| compound | space group | theory | result |
|---|---|---|---|
| LaPd₂Al₉ | I4₁/amd, #141 | r2SCAN meta-GGA | shortest Pd–Al distance 2.61 angstrom; shortest La–Al distance 3.37 angstrom |
| CaY₂ScCo | P4/mmm, #123 | r2SCAN meta-GGA | shortest Sc–Co distance 2.46 angstrom; shortest Y–Co distance 2.69 angstrom; shortest Ca–Y distance 3.65 angstrom |